At the PBEsol+DMFT level, NiV3 in Pm-3n shows a Sommerfeld coefficient γ of 17.824 mJ/(mol K²). According to PBEsol+DMFT, Al5Cr3V in Imm2 (remark: doubtful: the cells may differ in a second way, such as a distortion that only some of them made, so their differences needn't come from the stated change) has a Sommerfeld coefficient γ of 38.250 mJ/(mol K²).